DFT results

With DFT (PBEsol), we obtain for orthorhombic BaCo2As2 (space group Fmmm, #69) (remark: doubtful: it relaxed to a cell whose proportions differ from the given one's by over 8%) a conventional cell volume of 372.5 Å³ and a number of atoms in the cell of 20. With r²SCAN+rVV10, we obtain for monoclinic Rb2Li2CeTe4 (space group C2/m, #12) a conventional cell volume (18 atoms) of 603.5 Å³ and a volume per atom of 33.53 Å³. With MS2, we obtain for L12 TaRh3 a conventional cell volume (Z = 1) of 56.92 Å³. Calculations on YLuF6 (space group P2/m) with DFT (r2SCAN) yield a conventional cell volume of 113.6 Å³ and a number of atoms in the cell of 8.